* Ba$_3$Rb in P6$_3$/mmc: RPBE cell volume 506.4 Å³, number of formula units Z 2
* Ta6Nb3Mo in P21/m: r2SCAN conventional cell volume 355.4 Å³, number of atoms in the cell 20
* Sn$_2$FeZr in Pbam: r2SCAN unit cell volume (48 atoms) 941.8 Å³
* Ga$_5$PAs$_4$ in R3m: r2SCAN volume of the conventional unit cell (hexagonal axes) 666.7 Å³, number of formula units Z 3
* LiCaSb in I4/mmm: HSE06 volume of the conventional unit cell 315.9 Å³, number of atoms in the cell 12
* PbCdS$_2$ in R3m: MACE-MPA-0 (machine-learned potential) conventional cell volume (hexagonal axes, 24 atoms) 736.9 Å³
* t-selenium: PBE+D3 unit cell volume (3 atoms) 76.74 Å³, volume per atom 25.58 Å³
* In4Se3 in Pnnm: HSE06 unit cell volume 808.1 Å³, number of formula units Z 4